Computed values

Compound	Space group	System	Functional	Remark	Result	expt.
NaI	Fm-3m	-	revPBE	-	electronic permittivity 3.14	electronic permittivity 2.96 (squared refractive index extrapolated from visible to infinite wavelength)
Sr3Ga3SbSi2O14	P321	-	HSE	-	volume 13 Å³ per atom	-
Ca2ScTcO6	P2_1/c	-	r²SCAN	-	volume 12 Å³ per atom	-
CaPd2Sn	R-3m	+3% uniaxial strain along [1-100]	HSE	-	calculated band gap 0.0 eV	-
Sc2Bi	I4/mmm	-	r²SCAN	-	interband ε2 (0.5 eV) 29; interband ε2 (0.75 eV) 18; interband ε2 (1 eV) 14; interband ε2 (1.25 eV) 13; interband ε2 (1.5 eV) 12; interband ε2 (2 eV) 8.9	-
Ag2Ga6Al	P-6m2	-	r²SCAN	-	mean Bader basin volume (Ag) 17.7 Å³; mean Bader basin volume (Ga) 17.6 Å³; mean Bader basin volume (Al) 15.6 Å³	-
Mg2SnGeN4	Pmn2_1	Sn monovacancy	HSE	further charges may be stable	transition level above valence band (+4/+3) 0.25 eV; transition level below conduction band (+4/+3) 2.48 eV; transition level above valence band (+3/+2) 0.67 eV; transition level below conduction band (+3/+2) 2.06 eV; transition level above valence band (+2/+1) 1.57 eV; transition level below conduction band (+2/+1) 1.16 eV	-
Pd6Pt2Cu	C2/m	-	r²SCAN	-	resistivity times mean free path along worst axis 8.58 ×10⁻¹⁶ Ω m²	-